Calculated properties

We ran hybrid DFT (HSE06) on tetragonal Ta$_2$AuAl (I4/mmm) and found that its average volume per atom is 16.8 Å3/atom.
When hexagonal VCoB (P$\bar{6}$2m) is calculated with DFT (r2SCAN), the Curie temperature is 304 K, the molecular-field ordering temperature is 417 K, the θ$_{CW}$ is 403 K and the energy width of the spin-wave spectrum is 407 meV.
When tetragonal Hf$_2$Co$_2$PdAl$_5$ (P4/mbm) is calculated with DFT (r2SCAN), the electronic density of states at the Fermi level N(E$_F$) is 0.34 per eV per atom.
When the (21$\bar{3}$0) surface plane of trigonal MgZn$_7$O$_8$ (P3m1) (half a layer of Zn$_2$O$_2$ termination above half a layer of Zn$_2$O$_2$, half a layer of Zn$_2$O$_2$, MgO (out of MgZnO$_2$) and Zn$_2$O$_2$, from the bulk band edges) is calculated with DFT (r2SCAN), the surface electron affinity (EA) is 4.71 eV.